Computed values

Task: estimate the r2SCAN with HSE06 band edges result for a Zn-site vacancy (V_Zn) in Ag2ZnIn2S5 [Cm] (remark: further charges may be stable).
Answer: (-1/-2) double acceptor level above the valence band 0.98 eV and (-1/-2) double acceptor level below the conduction band 0.26 eV

Task: estimate the HSE06 result for Sr on the Ag site (Sr_Ag) in Ag3NSeO3 [R3c].
Answer: (+1/0) donor level above the valence band 1.77 eV and donor ionization energy (+1/0) 0.08 eV

Q: What does HSE06 give for N on the O site neighboring Mg on the Ti site (N_O–Mg_Ti) in anatase (titanium dioxide)?
A: The (+2/0) transition level above the valence band is 2.34 eV, the (+2/0) transition level below the conduction band is 1.31 eV, the (0/-3) transition level above the valence band is 2.44 eV and the (0/-3) transition level below the conduction band is 1.21 eV.

Task: estimate the r²SCAN result for Y on the Ca site neighboring La on the Ca site (Y_Ca–La_Ca) in fluorite calcium fluoride (remark: the host may rearrange around La_Ca–Y_Ca(-1); the host may rearrange around La_Ca–Y_Ca(-2); at or just beyond a band edge in HSE06).
Answer: (-1/-2) double acceptor level above the valence band 8.35 eV

Q: What does DD-RSH-CAM give for Sn on In's site in Ag2InGaTe4 [I-4]?
A: The (+1/0) donor level above the valence band is 1.05 eV, the donor ionization energy (+1/0) is 0.36 eV, the acceptor ionization energy (0/-1) is 1.34 eV and the (0/-1) acceptor level below the conduction band is 0.07 eV.

Task: estimate the HSE06 result for a Mg antisite on the Ga site (Mg_Ga) in MgGa2GeN4 [I-42m] (remark: further charges may be stable).
Answer: acceptor ionization energy (0/-1) 0.36 eV and (0/-1) acceptor level below the conduction band 3.07 eV

Task: estimate the HSE06 result for C on P's site in Sr2ZnP2 [Ibam].
Answer: (+2/0) transition level above the valence band 0.14 eV, (+2/0) transition level below the conduction band 1.25 eV, acceptor ionization energy (0/-1) 0.78 eV and (0/-1) acceptor level below the conduction band 0.62 eV

Task: estimate the HSE06 result for F on the Te site (F_Te) in Cu2HfTe2S [C2/m] (Wyck. 4i, x/a = 0.07, y/b = 0, z/c = 0.79).
Answer: (+1/0) donor level above the valence band 0.38 eV and donor ionization energy (+1/0) 0.03 eV

Task: estimate the HSE06 result for C on the O site (C_O) in benitoite-type BaSi4O9 (6k position, fractional coordinates 0.4, 0.26, 0.25) (remark: further charges may be stable).
Answer: (-1/-2) double acceptor level above the valence band 4.56 eV and (-1/-2) double acceptor level below the conduction band 1.63 eV

Task: estimate the HSE06 result for Ce on In's site in amorphous InGaZnO4 (mean over sites) (remark: this method failed its lab check; a learned potential made the glass).
Answer: (+1/0) donor level above the valence band 2.24 eV and donor ionization energy (+1/0) 0.43 eV

Task: estimate the HSE06 result for B on the Si site neighboring Al on the Si site (B_Si–Al_Si) in zinc-blende silicon carbide.
Answer: acceptor ionization energy (0/-1) 0.50 eV, (0/-1) acceptor level below the conduction band 1.72 eV, (-1/-2) double acceptor level above the valence band 1.01 eV and (-1/-2) double acceptor level below the conduction band 1.22 eV

Task: estimate the HSE06 result for a H interstitial defect (H_i) in Ag2BeSiSe4 [I-4].
Answer: (+1/-1) transition level above the valence band 1.38 eV and (+1/-1) transition level below the conduction band 1.06 eV